MgIn2VO6 in P1, #1 was studied in r2SCAN+U, where its Mg-projected ⟨ωph⟩ equals 320 1/cm, its In-projected ⟨ωph⟩ equals 168 1/cm, its V-projected ⟨ωph⟩ equals 315 1/cm and its O-projected ⟨ωph⟩ equals 437 1/cm.